* K2Te (space group Fm-3m): r2SCAN+rVV10 shifted to the HSE06 gap direct optical absorption onset E_onset at 10 μm⁻¹ 3.70 eV, absorption coefficient at 589 nm from direct transitions 0.00 per μm, ideal solar cell efficiency for a 0.5 μm thick absorber with direct absorption only 3.8 %
* AgSe2O5 (space group C2/c): r2SCAN+rVV10 shifted to the HSE06 gap direct optical absorption onset E_onset at 10 μm⁻¹ 1.86 eV, ideal solar cell efficiency for a 0.5 μm thick absorber with direct absorption only 22.5 %
* BaTe2 (space group C2/c): r2SCAN+rVV10 shifted to the HSE06 gap direct optical absorption onset E_onset at 10 μm⁻¹ 1.31 eV, ideal solar cell efficiency for a 0.5 μm thick absorber with direct absorption only 26.0 %
* Ba2HoNbO6 (space group Fm-3m): r2SCAN shifted to the HSE06 gap direct optical absorption onset E_onset at 10 μm⁻¹ 4.92 eV, absorption coefficient at 589 nm from direct transitions 0.00 per μm, ideal solar cell efficiency for a 0.5 μm thick absorber with direct absorption only 0.0 %